First-principles data

crystal, symmetry, system, theory, remark, result
U₂W, "I4/mmm, no. 139", -, DFT (PBEsol), -, calculated energy gap 0.0 eV
NiTi₃S₆, "P3̄1c, no. 163", -, r2SCAN meta-GGA, -, relative change in cell parameter a (%) for a relative volume change of 1% 0.29; linear strain along c (%) per 1% increase in volume 0.42
ErMn₁₂, "I4̄m2, no. 119", "neutral V_Er, Er-rich", r2SCAN meta-GGA, -, E_f (unrelaxed) 4.17 eV; change in total magnetic moment excluding 4f moments 0.0 μ_B
EuAlTeO₆, "P312, no. 149", -, r2SCAN meta-GGA, -, Eu 5d orbital occupancy per atom 1.0; centroid of the occupied Eu 5d PDOS (E_VBM = 0) -2.92 eV; Eu 4f orbital occupancy per atom 6.2; centroid of the occupied Eu 4f PDOS (E_VBM = 0) -0.91 eV; Al 3p orbital occupancy per atom 0.6; centroid of the occupied Al 3p PDOS (E_VBM = 0) -3.65 eV
FeAl₂Se₃S, "P1, no. 1", -, r2SCAN meta-GGA, -, hole effective mass along the b axis 3.4 m_0; hole mass 18° off [101̄] 42 m_0
Hf₃N₂Te, "P6₃/mmc, no. 194", -, r2SCAN meta-GGA, -, net magnetic moment μ 0.0 Bohr magnetons per atom
Ni3Zn2PtCu9, Cm, -, DFT (PBEsol), -, D_calc 10.22 g/cm³; nearest-neighbor distance averaged over all atoms 2.497 Å; lattice parameter along the a axis 4.404 Å; unit cell dimension b 7.646 Å; c 10.45 Å; β (conventional cell) 97.58 degrees
Pa₂BeB₁₀, "Pbam, no. 55", -, r2SCAN meta-GGA, -, EFG V_zz (Be) 0.11 ×10²¹ V/m²; quadrupole asymmetry parameter for beryllium 0.09; magnitude of C_Q(Be) 0.141 MHz; highest nuclear quadrupole resonance frequency of beryllium 0.071 MHz
TbMgNi, "Cmcm, no. 63", "Mg–Tb exchange defect, charge: 0", r2SCAN meta-GGA, -, formation energy of a close antisite pair 1.11 eV
Ba₂ReO₅, "Pnma, no. 62", -, r2SCAN meta-GGA, -, calculated smallest valence-to-conduction band separation at the same k-point 0.18 eV; calculated E_g^SOC 0.10 eV
SrMn₃Br₈, "R3̄m, no. 166", -, r2SCAN+U+rVV10, -, energy above the convex hull 50 meV atom⁻¹; D_calc 4.21 g/cm³
MnFeAl₄, "P4/mmm, no. 123", -, r2SCAN meta-GGA, -, B_0 116 GPa
Zr₂TaNbGe₂, "Immm, no. 71", "(001) biaxial strain, ε = +1.5%", r2SCAN meta-GGA, -, minimum optical phonon frequency ω_min at the Γ point (imaginary modes negative) 113.0 cm⁻¹
Ca₈Mg₂Ir, "C2/m, no. 12", -, r2SCAN meta-GGA, -, width of the hyperbolic region 0.00 eV; mean imaginary dielectric constant ε₂ due to interband transitions at wavelengths of 800 to 2500 nm 30
Ni₂B, "I4/mcm, no. 140", "(001) biaxial strain, ε = -2%", optB88-vdW, -, mean density of states in a window of roughly ±0.2 eV centred on E_F 0.554 states/eV per atom
Y₂CuGa, "P4/mmm, no. 123", -, r2SCAN meta-GGA, -, EFG V_zz (Y) 0.86 ×10²¹ V/m²; quadrupole asymmetry parameter for yttrium 0.08; EFG V_zz (Cu) -0.38 ×10²¹ V/m²; quadrupole asymmetry parameter for copper 0.00; magnitude of C_Q(Cu) 2.05 MHz; highest nuclear quadrupole resonance frequency of copper 1.02 MHz
glassy Si₀.₉₁C₀.₀₉ (ρ = 2.411 g/cm³), -, -, r2SCAN+rVV10, a learned potential made the glass, glass-limit thermal conductivity at 300 K from Cahill's formula 1.1 W/mK; high-temperature limit of the Cahill-Pohl minimum thermal conductivity 1.4 W/mK; longitudinal wave velocity 7.95 km s⁻¹; transverse sound velocity v_t 4.64 km s⁻¹
orthorhombic La₂Ti₂O₇, "Cmc2₁, no. 36", "(010) face, O-terminated, with LaO beneath, from the bulk band edges", HSE06 hybrid DFT, -, surface IP 7.5 eV
Mg₃Cd₃S₅Se, "Pm, no. 6", "Ag_Mg (site 3 of 3), sublattice concentration 1/6", DFT-LDA, doubtful, total spin magnetic moment of the cell 0.178 μ_B; highest spin magnetic moment among all atomic sites 0.030 μ_B
MgSn₂O₃, "Pnma, no. 62", "Ce_Sn, crystallographic site 4c, frac. coords. [0.36, 0.25, 0.83]", r2SCAN with HSE06 band edges, -, "zero-phonon transition energy for hole capture by the q = -1 defect 1.34 eV; lattice reorganization energy λ (h⁺ capture, initial q = -1) 0.14 eV; emission peak energy for radiative hole capture in charge state -1 1.20 eV; full width at half maximum of the emission band at 300 K for hole capture at charge -1 0.20 eV"
IrCu₂Zn, "P4/mmm, no. 123", 193Ir Mössbauer spectrum, r2SCAN meta-GGA, -, Ir IS vs. Ir metal -0.65 mm/s
YPS4, I41/acd, interstitial Y, r2SCAN with HSE06 band edges, further charges may be stable, (3+/+) level relative to the valence band maximum 1.84 eV; (3+/+) level's depth below the conduction band minimum 1.37 eV
tetragonal Heusler Rh₂FeSn, -, -, r2SCAN meta-GGA, -, formation energy from the elements -0.4 eV atom⁻¹
Cs₂MnSiO₄, "Cmc2₁, no. 36", -, r2SCAN + spin-orbit coupling, -, magnetocrystalline anisotropy energy per unit volume 0.022 MJ/m³; magneto-crystalline anisotropy energy E_MCA 0.021 meV per magnetic atom
La₃PdGe₃, "Imm2, no. 44", -, r2SCAN meta-GGA, -, mean Bader charge on lanthanum atoms 1.40 e; mean Bader charge on palladium atoms -0.97 e; mean Bader charge on germanium atoms -1.08 e
A-site-ordered perovskite SmCu₃Fe₄O₁₂, -, -, r2SCAN+U, -, maximum phonon wavenumber 637 cm⁻¹; maximum ω_LO(Γ) 604 cm⁻¹; DOS-weighted average phonon frequency ω_av 362 cm⁻¹; θ_D (from mean phonon frequency) 695 K; largest phonon band gap 10 cm⁻¹; zero-point vibrational energy (ZPVE) 67.4 meV atom⁻¹
Cs₃NaCr₂Br₉, "P3̄m1, no. 164", -, r2SCAN+U+rVV10, -, net magnetic moment μ 0.5 Bohr magnetons per atom
AuInSe₂, "I4̄2m, no. 121", -, r2SCAN + spin-orbit coupling, -, electrical conductivity per relaxation time σ/τ of the undoped material at 900 K 0.00019 ×10¹⁸ per Ω m s
In₂Sn₂O₇, "Fd3̄m, no. 227", -, r2SCAN meta-GGA, -, vibrational frequency with the highest IR intensity 359 cm⁻¹; integrated IR intensity (strongest peak) 3844 km/mol; total infrared intensity 7816 km/mol; highest polar longitudinal optical phonon frequency 716 cm⁻¹
Zr4Cu3Zn, P4/mmm, -, r2SCAN meta-GGA, -, PDOS(E_F) of zirconium 4d orbitals per eV per atom of Zr 0.76; PDOS(E_F) of copper 3d orbitals per eV per atom of Cu 0.11; PDOS(E_F) of zinc 3d orbitals per eV per atom of Zn 0.012
L10 PtHg, -, -, r2SCAN+rVV10, -, mean density of states in a window of roughly ±0.2 eV centred on E_F 0.248 states/eV per atom; average electron speed at the Fermi level 11.21 10⁵ m/s
BiGaSeO₆, "P312, no. 149", -, r2SCAN+D3(BJ), without LO-TO splitting, top zone-centre optical mode 703 cm⁻¹